Computed values

Mg<sub>2</sub>CdHgTe<sub>4</sub> (magnesium cadmium mercury telluride) in P3m1, trigonal
functional: SevenNet-l3i5+D3(BJ) (machine-learned potential)
cell volume V: 272.7 Å³
number of formula units Z: 1

AlGe<sub>2</sub>Sb in I-42d, tetragonal
functional: r2SCAN
cell volume V: 422.8 Å³
number of formula units Z: 4
volume per atom: 26.42 Å³

InTaO<sub>4</sub> (indium tantalum oxide) in P-4m2, tetragonal
functional: LDA
cell volume V (6 atoms): 64.79 Å³

FeCo<sub>2</sub>Pd intermetallic in C2/m, monoclinic
functional: r2SCAN
cell volume V: 100.8 Å³
number of formula units Z: 2

K<sub>3</sub>AlF<sub>6</sub> (potassium aluminum fluoride) in I4/m, tetragonal
functional: r2SCAN
cell volume V (20 atoms): 307.5 Å³

B2 FeCo in Pm-3m
functional: MACE-MPA-0 (machine-learned potential)
cell volume V: 23.32 Å³
number of atoms in the cell: 2
volume per atom: 11.66 Å³

TbCo6Ge6 in P6/mmm
functional: r2SCAN
cell volume V: 173.7 Å³
number of formula units Z: 1
volume per atom: 13.36 Å³

La<sub>2</sub>LuScO<sub>6</sub> (lanthanum lutetium scandium oxide) in P-6m2, hexagonal
functional: PBEsol
cell volume V: 153.1 Å³
number of atoms in the cell: 10
volume per atom: 15.31 Å³

Al<sub>5</sub>P<sub>2</sub>As<sub>3</sub> in C2, monoclinic
functional: PET-MAD-S 1.6 (machine-learned potential)
cell volume V: 438.7 Å³
number of formula units Z: 2

C40 CrSi<sub>2</sub> in P6<sub>2</sub>22, hexagonal
functional: r2SCANh
cell volume V: 102.9 Å³
number of atoms in the cell: 9

Sc<sub>6</sub>Ir<sub>12</sub>Ga<sub>2</sub>Al<sub>3</sub>Sn in P4/mmm, tetragonal
functional: r2SCAN
cell volume V: 365.8 Å³
number of formula units Z: 1
volume per atom: 15.24 Å³

Nb4BPTe2 in P-3m1
functional: PBE
cell volume V (8 atoms): 145.7 Å³
volume per atom: 18.21 Å³